Simulation summary

- Zr₂La₂O₇ pyrochlore: PET-OMAD-S (machine-learned potential) unit cell volume 1275 Å³, number of atoms in the cell 88
- Mn2PBr [P3m1]: rev-vdW-DF2 unit cell volume (4 atoms) 85.79 Å³
- cubic Al₂PtLi [#225]: GGA-PBEsol unit cell volume (Z = 4) 220.2 Å³, volume per atom 13.76 Å³
- TaRh [P4/nmm]: BLYP unit cell volume 68.33 Å³, number of formula units Z 2
- tetragonal MoAgLiO₄ [#82]: PET-MAD-S 1.6 (machine-learned potential) unit cell volume (14 atoms) 222.4 Å³
- KSbO2 [C2/c]: r²SCAN unit cell volume 302.2 Å³, number of atoms in the cell 16, volume per atom 18.89 Å³
- rhombohedral SiP [#160]: r2SCAN+rVV10 unit cell volume (hexagonal axes) 246.7 Å³, number of formula units Z 6, volume per atom 20.56 Å³
- rhombohedral In₂O₃ [#148]: LDA unit cell volume (hexagonal axes, 30 atoms) 394.2 Å³, volume per atom 13.14 Å³
- orthorhombic AgRb₃Cs₂O₂Te [#25]: r²SCAN unit cell volume (9 atoms) 326.6 Å³, volume per atom 36.29 Å³
- NiB [Cmcm]: HSE06 unit cell volume 62.64 Å³, number of formula units Z 4
- cubic Pd₄Cu₃SrO₁₂ [#204]: r²SCAN unit cell volume (Z = 2) 422.0 Å³
- β-tin Si: GGA-PBEsol unit cell volume 60.34 Å³, number of atoms in the cell 4
- triclinic ReMo₅CuCa₁₇O₃₆ [#1]: r²SCAN unit cell volume 826.2 Å³, number of formula units Z 1
- tetragonal CdCoRhTa [#119]: BEEF-vdW unit cell volume (Z = 2) 123.7 Å³
- monoclinic Ni₃CaSb₂ [#12]: r²SCAN unit cell volume (24 atoms) 447.3 Å³, volume per atom 18.64 Å³
- HfZn [Pm-3m]: r²SCAN unit cell volume (2 atoms) 35.26 Å³, volume per atom 17.63 Å³
- rhombohedral ordered In₀.₄Ga₀.₆P [#160]: GGA-PBEsol unit cell volume (hexagonal axes, 30 atoms) 664.9 Å³, volume per atom 22.16 Å³
- orthorhombic V₃P₂O₈ [#64]: HSE06 unit cell volume 535.6 Å³, number of formula units Z 4
- tetragonal Nb₄SiB [#124]: r²SCAN unit cell volume 179.9 Å³, number of formula units Z 2
- tetragonal GaCuPt₂ [#139]: r²SCAN unit cell volume 111.4 Å³, number of formula units Z 2, volume per atom 13.93 Å³
- triclinic Al₂Si₄O₁₂ [#2]: r2SCAN+rVV10 unit cell volume 215.1 Å³, number of formula units Z 1
- La4HfN5 [I4]: r²SCAN unit cell volume 342.4 Å³, number of atoms in the cell 20
- rhombohedral TlSr₂NaCl₆ [#146]: r²SCAN unit cell volume (hexagonal axes, Z = 3) 949.0 Å³
- FeTaO4 [F222]: r²SCAN unit cell volume 295.1 Å³, number of atoms in the cell 24